Calculated properties

Ag4Li2InGa (space group P4/mmm) | r²SCAN | unit cell volume (8 atoms): 133.7 Å³